Within HSE06 hybrid DFT, AlN$_2$Sc (space group P4/nmm, no. 129) (at p = 4.5 GPa) is found to have a calculated E$_g$ (direct) of 1.244 eV.